Simulation summary

Formula, Space group, Functional, Ba 5d partial density of states at the Fermi level per eV per Ba atom, Rh 4d partial density of states at the Fermi level per eV per Rh atom, Si 3p partial density of states at the Fermi level per eV per Si atom, Sb 5s partial density of states at the Fermi level per eV per Sb atom, Sb 5p partial density of states at the Fermi level per eV per Sb atom
hexagonal BaRh6Sb3Si, P-6m2, DFT (r2SCAN), 0.18, 0.45, 0.14, 0.028, 0.23